According to r2SCAN+U, AgNi2GaF8 (Cmmm) has a formation energy of -2.25 eV per atom.